Calculated properties

| Compound | Symmetry | Method | Remark | Net moment [μB/formula unit] |
|---|---|---|---|---|
| CH2B2O2 | No. 24 | PBE | - | 0.00 |
| Li2Co3MnO6 | C2/m | r²SCAN+U | - | 12.0 |
| Co2Pd2Cu | No. 107 | LDA | another spin order may be lower | 3.61 |
| Ba6Ti7Ta9O42 | No. 8 | r2SCAN | - | 0.00 |
| NdRu2B2 | No. 70 | r2SCAN | 4f moments left out | 0.00 |
| tritin octafluoride (Sn3F8) | No. 14 | r²SCAN+rVV10 | - | 0.00 |
| ZnCr2Se4 | Fd-3m | PBEsol | - | 6.00 |
| La4O4TeSe2 | No. 38 | r2SCAN | - | 0.00 |